{"formula": "SrRuZnH6", "sg": "R3m", "case": "at the lattice parameters of SrRuCdH6", "xc": "PBEsol+DMFT", "largest long-lived d-shell local moment in the paramagnetic state [μ_B]": 0.051, "largest instantaneous d-electron local moment [μ_B]": 1.229}
{"formula": "TiV2Co9", "sg": "P-3m1", "xc": "DFT (r2SCAN)", "maximum magnetic moment on an individual atom [μ_B]": 1.26, "saturation magnetization [T]": 0.57, "absolute value of the spin polarization at EF [%]": 93}
{"formula": "ordered ScTe0.5Se0.5", "sg": "P6_3/mmc", "case": "(11-20) slab, slab thickness = 5.8 Å", "xc": "DFT (r2SCAN)", "N(E) within ~0.4 eV of EF [states/eV per atom]": 0.632}
{"formula": "cation-ordered rock-salt Li3NbO4", "case": "Nb 3d core level, reference: niobium, in space group 229", "xc": "DFT (r2SCAN)", "binding energy relative to the valence band maximum [eV]": 204.34, "chemical shift of the core level [eV]": 2.04, "initial-state component of the XPS chemical shift [eV]": -0.13, "core-level shift due to final-state effects [eV]": 2.17}
{"formula": "KHgBr3", "sg": "Pm-3m", "xc": "vdW-DF3-opt2", "N(E) within ~0.2 eV of EF [states/eV per atom]": 0.178, "isotropic shear modulus μ (Hill approximation) [GPa]": 8.10, "modulus of elasticity (Hill average) [GPa]": 22.17, "C11 [GPa]": 46.08, "C12 [GPa]": 19.09, "C44 [GPa]": 5.68}
{"formula": "Ca2Rh3CuGe4", "sg": "P-4m2", "xc": "DFT (r2SCAN)", "elastic stiffness C11 [GPa]": 148, "elastic stiffness C12 [GPa]": 81.0, "elastic stiffness C13 [GPa]": 109, "elastic stiffness C33 [GPa]": 151, "elastic stiffness C44 [GPa]": 34.7, "elastic stiffness C66 [GPa]": 14.0}
{"formula": "IrSn2", "sg": "Fm-3m", "case": "substitutional germanium on the tin site, 6.25% Ge-doped", "xc": "vdW-DF3-opt1", "N(E) within ~0.4 eV of EF [states/eV per atom]": 0.455}
{"formula": "BaLa4Si3O13", "sg": "P6_3", "case": "temperature: 300, mass of: Ba, mass: 226.0", "xc": "Boltzmann equation in r2SCAN, with Ba's mass set to 226", "share of κ_lat due to interband phonon tunnelling at 300 K (r2SCAN, Boltzmann equation, mass substitution on one element) [%]": 37.46, "four-phonon contribution to the total scattering rate of heat-carrying phonons at 300 K with one element's mass modified (BTE, r2SCAN) [%]": 26.5, "phonon mean free path at 50% cumulative lattice thermal conductivity at 300 K (BTE, r2SCAN, one element's mass changed) [nm]": 13.4, "κL along a at 300 K (BTE, r2SCAN, one element's mass modified) [W m⁻¹ K⁻¹]": 1.27, "b-axis lattice thermal conductivity at 300 K (BTE, r2SCAN) with the atomic mass of one element changed [W m⁻¹ K⁻¹]": 1.27, "c-axis lattice thermal conductivity at 300 K from the Boltzmann transport equation in r2SCAN with the atomic mass of one element altered [W m⁻¹ K⁻¹]": 1.12}
{"formula": "Na4ZnCr3O8", "sg": "R-3m", "xc": "hybrid DFT (HSE06)", "largest unsigned sphere-projected magnetic moment among chromium sites [μ_B]": 2.45}
{"formula": "Ba2Pd3InGa4", "sg": "P-4m2", "xc": "DFT (r2SCAN)", "PDOS(EF) of barium 5d orbitals per eV per atom of Ba": 0.74, "PDOS(EF) of palladium 4d orbitals per eV per atom of Pd": 0.30, "PDOS(EF) of indium 5s orbitals per eV per atom of In": 0.025, "PDOS(EF) of indium 5p orbitals per eV per atom of In": 0.39, "PDOS(EF) of gallium 4s orbitals per eV per atom of Ga": 0.055, "PDOS(EF) of gallium 4p orbitals per eV per atom of Ga": 0.84}
{"formula": "Y2RhCuAs2", "sg": "Pmmn", "xc": "DFT (r2SCAN)", "shear modulus of elasticity [GPa]": 45, "Young modulus [GPa]": 118}
{"formula": "AgCu2RuF8", "sg": "P-1", "xc": "DFT (r2SCAN)", "band-gap shift per unit pressure [meV/GPa]": -10.1, "computed hydrostatic deformation potential of the gap (dE_g/dlnV) [eV]": 0.46, "computed logarithmic volume derivative of the minimum direct bandgap [eV]": 0.26, "volume scaling exponent of the magnetic moment": -0.05, "bulk modulus [GPa]": 45.9}
{"formula": "C7H2N4O4", "sg": "P2_1/c", "xc": "r2SCAN+rVV10", "electron mass 10° off the c-axis [mₑ]": 1.6, "effective mass of electrons along the crystallographic b axis [mₑ]": 4.2, "electron effective mass at 10° from the normal to the bc plane [mₑ]": 6.7}
{"formula": "Mn2GeTe2F2", "sg": "P-4m2", "xc": "DFT (r2SCAN)", "net magnetization [μ_B/atom]": 0.0}
{"formula": "1L-MoSSe (S side down)/Ti(11-20)", "xc": "r2SCAN+rVV10", "remark": "the sheet didn't stay whole", "unrelaxed work of separation W_sep [J/m2]": 4.814, "interfacial spacing [Å]": 1.418, "WF of the contact [eV]": 3.330, "vacuum level change (sheet-covered minus bare surface) [eV]": 1.299}
{"formula": "RuONCl3", "sg": "Cmcm", "xc": "optB86b-vdW", "cell volume per atom [Å3/atom]": 20}